First-principles data

NbC(100) (Fm-3m) on top of AlAs(110) (F-43m) by r²SCAN+rVV10 (remark: this method failed a lab check: work of separation) → work of separation per unit area 0.841 J m⁻²
YGe(111) (Cmcm) on top of Ru(0001) (P6<sub>3</sub>/mmc), coincidence cell 3 by r²SCAN+rVV10 → work of separation per unit area 3.48 J m⁻², closest atomic contact across the interface 2.44 Å, ΔΦ (YGe relative to Ru) -1.40 eV